DFT results

We ran r²SCAN+U on Sr3AcMn2O8 (Amm2) and found that its vibrational entropy at 50 K is 21 J/(mol K), its vibrational entropy at 100 K is 81 J/(mol K), its vibrational entropy at 200 K is 213 J/(mol K), its vibrational entropy at 298 K is 321 J/(mol K), its vibrational entropy at 600 K is 543 J/(mol K) and its vibrational entropy at 1000 K is 715 J/(mol K).
We ran r²SCAN on CaLa2F8 (C2/m) and found that its vibrational entropy at 50 K is 21 J/(mol K), its vibrational entropy at 100 K is 78 J/(mol K), its vibrational entropy at 200 K is 197 J/(mol K), its vibrational entropy at 298 K is 288 J/(mol K), its vibrational entropy at 600 K is 469 J/(mol K) and its vibrational entropy at 1000 K is 606 J/(mol K).
When ZnMnTi2O6 (R3) is calculated with r²SCAN+U, the vibrational entropy at 50 K is 8 J/(mol K), the vibrational entropy at 100 K is 38 J/(mol K), the vibrational entropy at 200 K is 113 J/(mol K), the vibrational entropy at 298 K is 182 J/(mol K), the vibrational entropy at 600 K is 332 J/(mol K) and the vibrational entropy at 1000 K is 453 J/(mol K).
When MgZn7O8 (P3m1) is calculated with r²SCAN, the vibrational entropy at 50 K is 26 J/(mol K), the vibrational entropy at 100 K is 91 J/(mol K), the vibrational entropy at 200 K is 224 J/(mol K), the vibrational entropy at 298 K is 338 J/(mol K), the vibrational entropy at 600 K is 582 J/(mol K) and the vibrational entropy at 1000 K is 778 J/(mol K).
When Ca2Ni3O8 (C2/m) is calculated with r²SCAN+U, the vibrational entropy at 50 K is 6 J/(mol K), the vibrational entropy at 100 K is 32 J/(mol K), the vibrational entropy at 200 K is 112 J/(mol K), the vibrational entropy at 298 K is 192 J/(mol K), the vibrational entropy at 600 K is 380 J/(mol K) and the vibrational entropy at 1000 K is 536 J/(mol K).
When BaBe(PO4)F (Cc) is calculated with r²SCAN, the vibrational entropy at 50 K is 14.4 J/(mol K), the vibrational entropy at 100 K is 44.0 J/(mol K), the vibrational entropy at 200 K is 100.0 J/(mol K), the vibrational entropy at 298 K is 146.4 J/(mol K), the vibrational entropy at 600 K is 253.6 J/(mol K) and the vibrational entropy at 1000 K is 346.4 J/(mol K).
We ran r²SCAN+U on SrNi2V2O8 (R-3) and found that its vibrational entropy at 50 K is 21 J/(mol K), its vibrational entropy at 100 K is 72 J/(mol K), its vibrational entropy at 200 K is 178 J/(mol K), its vibrational entropy at 298 K is 265 J/(mol K), its vibrational entropy at 600 K is 456 J/(mol K) and its vibrational entropy at 1000 K is 612 J/(mol K).
When CrSbS4 (C2/m) is calculated with r²SCAN+rVV10, the vibrational entropy at 50 K is 11.4 J/(mol K), the vibrational entropy at 100 K is 40.2 J/(mol K), the vibrational entropy at 200 K is 105.0 J/(mol K), the vibrational entropy at 298 K is 154.8 J/(mol K), the vibrational entropy at 600 K is 253.2 J/(mol K) and the vibrational entropy at 1000 K is 328.2 J/(mol K).
When AgScP2O7 (C2) is calculated with r²SCAN, the vibrational entropy at 50 K is 21 J/(mol K), the vibrational entropy at 100 K is 59 J/(mol K), the vibrational entropy at 200 K is 136 J/(mol K), the vibrational entropy at 298 K is 201 J/(mol K), the vibrational entropy at 600 K is 351 J/(mol K) and the vibrational entropy at 1000 K is 478 J/(mol K).
We ran r²SCAN on Mg2ZnF6 (P-3m1) and found that its vibrational entropy at 50 K is 9.0 J/(mol K), its vibrational entropy at 100 K is 39.6 J/(mol K), its vibrational entropy at 200 K is 117.0 J/(mol K), its vibrational entropy at 298 K is 184.5 J/(mol K), its vibrational entropy at 600 K is 325.8 J/(mol K) and its vibrational entropy at 1000 K is 436.5 J/(mol K).
We ran r²SCAN+rVV10 on HfZrSeS5 (Pm) and found that its vibrational entropy at 50 K is 20.0 J/(mol K), its vibrational entropy at 100 K is 68.0 J/(mol K), its vibrational entropy at 200 K is 159.2 J/(mol K), its vibrational entropy at 298 K is 227.2 J/(mol K), its vibrational entropy at 600 K is 358.4 J/(mol K) and its vibrational entropy at 1000 K is 458.4 J/(mol K).
We ran r²SCAN on antifluorite sodium sulfide (Na2S) (Fm-3m) and found that its vibrational entropy at 50 K is 6.3 J/(mol K), its vibrational entropy at 100 K is 27.3 J/(mol K), its vibrational entropy at 200 K is 66.6 J/(mol K), its vibrational entropy at 298 K is 93.6 J/(mol K), its vibrational entropy at 600 K is 144.3 J/(mol K) and its vibrational entropy at 1000 K is 182.1 J/(mol K). As measured, it has a standard entropy of 23.4 cal/(mol K) (298 K).
We ran r²SCAN on Cu2ZnSiTe2Se2 (Fmm2) and found that its vibrational entropy at 50 K is 42.4 J/(mol K), its vibrational entropy at 100 K is 114.4 J/(mol K), its vibrational entropy at 200 K is 223.2 J/(mol K), its vibrational entropy at 298 K is 296.0 J/(mol K), its vibrational entropy at 600 K is 431.2 J/(mol K) and its vibrational entropy at 1000 K is 532.0 J/(mol K).
When α-samarium(III) sulfide (Sm2S3) is calculated with r²SCAN, the vibrational entropy at 50 K is 15.5 J/(mol K), the vibrational entropy at 100 K is 51.5 J/(mol K), the vibrational entropy at 200 K is 115.0 J/(mol K), the vibrational entropy at 298 K is 159.5 J/(mol K), the vibrational entropy at 600 K is 243.5 J/(mol K) and the vibrational entropy at 1000 K is 306.5 J/(mol K). When Sm2S3 (phase not stated) is measured, the standard entropy is 179 J/(mol K) (298.15 K).
We ran r²SCAN on AgPd2S3 (P-3m1) and found that its vibrational entropy at 50 K is 25.2 J/(mol K), its vibrational entropy at 100 K is 66.6 J/(mol K), its vibrational entropy at 200 K is 138.6 J/(mol K), its vibrational entropy at 298 K is 190.2 J/(mol K), its vibrational entropy at 600 K is 289.8 J/(mol K) and its vibrational entropy at 1000 K is 364.8 J/(mol K).
When NiMnS4 (C2/m) is calculated with r²SCAN+rVV10, the vibrational entropy at 50 K is 9.0 J/(mol K), the vibrational entropy at 100 K is 34.8 J/(mol K), the vibrational entropy at 200 K is 96.0 J/(mol K), the vibrational entropy at 298 K is 145.2 J/(mol K), the vibrational entropy at 600 K is 242.4 J/(mol K) and the vibrational entropy at 1000 K is 317.4 J/(mol K).
We ran r²SCAN on Sc3S4 (C2/m) and found that its vibrational entropy at 50 K is 7.7 J/(mol K), its vibrational entropy at 100 K is 40.6 J/(mol K), its vibrational entropy at 200 K is 117.6 J/(mol K), its vibrational entropy at 298 K is 176.4 J/(mol K), its vibrational entropy at 600 K is 291.2 J/(mol K) and its vibrational entropy at 1000 K is 378.7 J/(mol K).
We ran r²SCAN+U on Ni2FeSbO6 (R3) and found that its vibrational entropy at 50 K is 6 J/(mol K), its vibrational entropy at 100 K is 31 J/(mol K), its vibrational entropy at 200 K is 103 J/(mol K), its vibrational entropy at 298 K is 170 J/(mol K), its vibrational entropy at 600 K is 319 J/(mol K) and its vibrational entropy at 1000 K is 440 J/(mol K).
We ran r²SCAN on zinc sulfide (ZnS) (P3m1) and found that its vibrational entropy at 50 K is 6.0 J/(mol K), its vibrational entropy at 100 K is 18.6 J/(mol K), its vibrational entropy at 200 K is 41.6 J/(mol K), its vibrational entropy at 298 K is 58.8 J/(mol K), its vibrational entropy at 600 K is 91.8 J/(mol K) and its vibrational entropy at 1000 K is 116.8 J/(mol K). In the lab, ZnS (F-43m) shows a standard entropy of 57.7 J/(mol K) (298 K, more stable of two crystalline forms).
We ran r²SCAN on Ba122 (BaFe2As2) (I4/mmm) and found that its vibrational entropy at 50 K is 23.0 J/(mol K), its vibrational entropy at 100 K is 67.0 J/(mol K), its vibrational entropy at 200 K is 135.5 J/(mol K), its vibrational entropy at 298 K is 181.5 J/(mol K), its vibrational entropy at 600 K is 266.5 J/(mol K) and its vibrational entropy at 1000 K is 329.5 J/(mol K).
We ran r²SCAN+rVV10 on silver tetraiodomercurate (Ag2HgI4) (I-4) and found that its vibrational entropy at 50 K is 115.5 J/(mol K), its vibrational entropy at 100 K is 210.7 J/(mol K), its vibrational entropy at 200 K is 324.1 J/(mol K), its vibrational entropy at 298 K is 392.7 J/(mol K), its vibrational entropy at 600 K is 513.8 J/(mol K) and its vibrational entropy at 1000 K is 602.7 J/(mol K).
We ran r²SCAN+rVV10 on IrS4 (P2_1/c) and found that its vibrational entropy at 50 K is 11.0 J/(mol K), its vibrational entropy at 100 K is 35.0 J/(mol K), its vibrational entropy at 200 K is 86.5 J/(mol K), its vibrational entropy at 298 K is 126.5 J/(mol K), its vibrational entropy at 600 K is 207.5 J/(mol K) and its vibrational entropy at 1000 K is 269.5 J/(mol K).
We ran r²SCAN on Ge2ON2 (Cmc21) and found that its vibrational entropy at 50 K is 4.0 J/(mol K), its vibrational entropy at 100 K is 18.0 J/(mol K), its vibrational entropy at 200 K is 51.0 J/(mol K), its vibrational entropy at 298 K is 80.5 J/(mol K), its vibrational entropy at 600 K is 148.5 J/(mol K) and its vibrational entropy at 1000 K is 207.5 J/(mol K).
When CaRhTeO6 (P312) is calculated with r²SCAN, the vibrational entropy at 50 K is 9.0 J/(mol K), the vibrational entropy at 100 K is 36.0 J/(mol K), the vibrational entropy at 200 K is 99.9 J/(mol K), the vibrational entropy at 298 K is 158.4 J/(mol K), the vibrational entropy at 600 K is 290.7 J/(mol K) and the vibrational entropy at 1000 K is 399.6 J/(mol K).
When MgGaCrS4 (Imma) is calculated with r²SCAN, the vibrational entropy at 50 K is 10.5 J/(mol K), the vibrational entropy at 100 K is 43.4 J/(mol K), the vibrational entropy at 200 K is 118.3 J/(mol K), the vibrational entropy at 298 K is 176.4 J/(mol K), the vibrational entropy at 600 K is 290.5 J/(mol K) and the vibrational entropy at 1000 K is 378.0 J/(mol K).
When YMgAg (P-62m) is calculated with r²SCAN, the vibrational entropy at 50 K is 16.2 J/(mol K), the vibrational entropy at 100 K is 45.9 J/(mol K), the vibrational entropy at 200 K is 89.1 J/(mol K), the vibrational entropy at 298 K is 117.0 J/(mol K), the vibrational entropy at 600 K is 168.3 J/(mol K) and the vibrational entropy at 1000 K is 206.1 J/(mol K).
When AgGaTeSe (Cc) is calculated with r²SCAN+rVV10, the vibrational entropy at 50 K is 34.4 J/(mol K), the vibrational entropy at 100 K is 75.2 J/(mol K), the vibrational entropy at 200 K is 133.6 J/(mol K), the vibrational entropy at 298 K is 170.8 J/(mol K), the vibrational entropy at 600 K is 239.2 J/(mol K) and the vibrational entropy at 1000 K is 290.0 J/(mol K).
We ran r²SCAN+rVV10 on FrK2Au3Bi2 (R-3m) and found that its vibrational entropy at 50 K is 131.2 J/(mol K), its vibrational entropy at 100 K is 241.6 J/(mol K), its vibrational entropy at 200 K is 372.0 J/(mol K), its vibrational entropy at 298 K is 449.6 J/(mol K), its vibrational entropy at 600 K is 588.0 J/(mol K) and its vibrational entropy at 1000 K is 690.4 J/(mol K).
When NaSrP (P-62m) is calculated with r²SCAN+rVV10, the vibrational entropy at 50 K is 9.3 J/(mol K), the vibrational entropy at 100 K is 33.0 J/(mol K), the vibrational entropy at 200 K is 73.5 J/(mol K), the vibrational entropy at 298 K is 101.1 J/(mol K), the vibrational entropy at 600 K is 151.8 J/(mol K) and the vibrational entropy at 1000 K is 189.6 J/(mol K).
We ran r²SCAN on BaAsF5 (P-1) and found that its vibrational entropy at 50 K is 25.9 J/(mol K), its vibrational entropy at 100 K is 72.8 J/(mol K), its vibrational entropy at 200 K is 151.9 J/(mol K), its vibrational entropy at 298 K is 209.3 J/(mol K), its vibrational entropy at 600 K is 322.7 J/(mol K) and its vibrational entropy at 1000 K is 410.2 J/(mol K).
We ran r²SCAN+rVV10 on BiCdSe2Br (Pnma) and found that its vibrational entropy at 50 K is 44.0 J/(mol K), its vibrational entropy at 100 K is 102.0 J/(mol K), its vibrational entropy at 200 K is 178.5 J/(mol K), its vibrational entropy at 298 K is 226.5 J/(mol K), its vibrational entropy at 600 K is 312.5 J/(mol K) and its vibrational entropy at 1000 K is 376.0 J/(mol K).
We ran r²SCAN on HfH2Te (R3m) and found that its vibrational entropy at 50 K is 8.8 J/(mol K), its vibrational entropy at 100 K is 28.8 J/(mol K), its vibrational entropy at 200 K is 59.2 J/(mol K), its vibrational entropy at 298 K is 81.2 J/(mol K), its vibrational entropy at 600 K is 131.6 J/(mol K) and its vibrational entropy at 1000 K is 176.4 J/(mol K).